First-principles data

formula & symmetry & functional & remark & result \\
\hline
tavorite-type FLiMnO$_4$P & - & r2SCAN+U & - & unit-cell volume (Z = 2) 172.2 Å³ \\
YTa3Al8 & R3m & optB88-vdW & - & unit cell volume (hexagonal axes, 36 atoms) 613.8 Å³; volume per atom 17.05 Å³ \\
F$_2$HNa$_3$ & Immm & DFT (PBEsol) & - & unit-cell volume 153.4 Å³; number of atoms in the cell 12 \\
pyrochlore-type La$_2$O$_7$Zr$_2$ & - & r2SCAN meta-GGA & - & cell volume 1265 Å³; number of atoms in the cell 88 \\
Mg$_3$MnO$_4$ & Cmmm & PET-OMat-S (machine-learned potential) & - & unit cell volume 162.0 Å³; number of formula units Z 2 \\
TlAgO2 & P63/mmc & r2SCAN+rVV10 & - & conventional cell volume (Z = 2) 128.3 Å³; volume per atom 16.04 Å³ \\
RbGeBr3 & Pna21 & r2SCAN+rVV10 & - & unit cell volume (Z = 4) 677.4 Å³; volume per atom 33.87 Å³ \\
AlIn$_3$Sb$_4$ & Pm$\bar{3}$m & PET-OMat-S (machine-learned potential) & - & unit-cell volume 222.8 Å³; number of formula units Z 1 \\
AgCuO$_4$Sc$_2$ & C2/m & SevenNet-0 (machine-learned potential) & - & conventional cell volume 436.6 Å³; number of formula units Z 4 \\
Ruddlesden-Popper Al$_2$La$_2$O$_7$Sr & - & r2SCAN meta-GGA & - & volume of the conventional unit cell 289.7 Å³; number of formula units Z 2; volume per atom 12.07 Å³ \\
InTe & R3m & PBE+D3(BJ) & - & cell volume (hexagonal axes, 12 atoms) 422.2 Å³ \\
CdO$_3$Sr$_2$ & P$\bar{3}$m1 & DFT (PBEsol) & - & cell volume V (6 atoms) 92.02 Å³; volume per atom 15.34 Å³ \\
Ta3W3SiGe2 & P-6 & r2SCAN-L & - & unit cell volume (9 atoms) 143.2 Å³ \\
Ag$_2$MnO$_6$Te & R3 & r2SCAN meta-GGA & - & unit cell volume (hexagonal axes) 381.0 Å³; number of atoms in the cell 30; volume per atom 12.70 Å³ \\
BCuS$_2$ & P2$_1$ & DFT (PBEsol) & - & volume of the conventional unit cell (8 atoms) 121.3 Å³; volume per atom 15.16 Å³ \\
CuIn$_2$O$_4$ & P4/ncc & HSE06 hybrid DFT & not the ground state & volume of the unit cell (28 atoms) 336.2 Å³ \\